First-principles data

We ran r²SCANh on Cu2SrSiSe4 [C2] and found that its conventional cell volume is 378.4 Å³ and its number of atoms in the cell is 16.
We ran r²SCAN on Mo2Hf4La [Cmmm] and found that its conventional cell volume (154 atoms) is 3353 Å³.
We ran r²SCAN on copper iron sulfide (CuFeS2) [P41212] and found that its conventional cell volume is 298.4 Å³, its number of formula units Z is 4 and its volume per atom is 18.65 Å³.
We ran HSE06 on GaVHf [Imma] and found that its conventional cell volume (Z = 4) is 197.7 Å³.
We ran r²SCAN on Li2BaMgP2O8 [P-3] and found that its conventional cell volume is 155.5 Å³ and its number of atoms in the cell is 14.
We ran PBEsol on SnGe2Si [I-42d] and found that its conventional cell volume (16 atoms) is 392.2 Å³ and its volume per atom is 24.51 Å³.
When BiCsO2 [C2/c] is calculated with r²SCAN, the conventional cell volume is 393.0 Å³, the number of formula units Z is 4 and the volume per atom is 24.56 Å³.
When half-Heusler TaFeSb [F-43m] is calculated with PBEsol, the conventional cell volume is 204.1 Å³, the number of formula units Z is 4 and the volume per atom is 17.01 Å³.